## tetragonal Sc2Cu2SrBa3O6Te2 (No. 99)
r²SCAN+rVV10 results
net spin moment: 0.00 μB per atom

## hexagonal Cu2Mg3Y (No. 194)
r²SCAN results
real part of the dielectric function at 633 nm: -10
Im(ε) at 633 nm: 11